Calculations on orthorhombic HfTiRu2H6 (Amm2, no. 38) with r2SCAN yield a magnetic moment per atom of 0.00 μB/atom.
With rVV10, we obtain for PtPbS2Se (C2/m) (on the lattice of PtGeS2Se) (remark: doubtful: a control may not isolate what it is meant to, or may not be quite as described) a lowest zone-centre optic mode frequency (negative when imaginary) of 22.08 cm⁻¹.
With r²SCAN+SOC, we obtain for n-type carriers in monoclinic CaTa2O6 (C2/m, no. 12) a maximum power factor divided by relaxation time at 300 K of 16 ×10¹⁰ W/(m K² s), a maximum power factor divided by relaxation time at 600 K of 37 ×10¹⁰ W/(m K² s) and a maximum power factor divided by relaxation time at 900 K of 43 ×10¹⁰ W/(m K² s).
With PBEsol, we obtain for hexagonal Ta2RhAl3 (P6_3/mmc, no. 194) a lowest zone-centre optic mode frequency (negative when imaginary) of 81.14 cm⁻¹, a phonon-induced electrical resistivity parallel to the basal plane at 300 K of 61.55 μΩ-cm, a ρph(300 K) along c of 28.87 μΩ-cm, an EPC constant λ of 0.442 and an electron mean free path (EMFP) at 300 K of 4.010 nm.
Calculations on orthorhombic NbNiP2 (Pnma, no. 62) with r2SCAN yield a Nb 4d PDOS per atom integrated over occupied states of 4.4, a Nb 4d-band center vs. EF (occupied states) of -3.48 eV, a Ni 3d PDOS per atom integrated over occupied states of 8.8, a Ni 3d-band center vs. EF (occupied states) of -2.84 eV, a P 3p PDOS per atom integrated over occupied states of 3.6 and a P 3p-band center vs. EF (occupied states) of -4.62 eV.
Calculations on perovskite DyGaO3 with r2SCAN yield a bulk elastic modulus of 205 GPa.
Calculations on olivine-type NaLuSiO4 with r2SCAN yield a Na phonon band center of 213 cm⁻¹, a Lu phonon band center of 138 cm⁻¹, a Si phonon band center of 588 cm⁻¹ and an O phonon band center of 481 cm⁻¹.
With HSE06, we obtain for monoclinic NaLaFeWO6 (P2_1, no. 4) an electronic contribution to the dielectric constant of 4.50, an index of refraction (n) of 2.12, a refractive index anisotropy (Δn) of 0.111, a reflectance in the transparent region below the gap of 0.129 and an electronic polarizability of 15.8 Å³ per formula unit.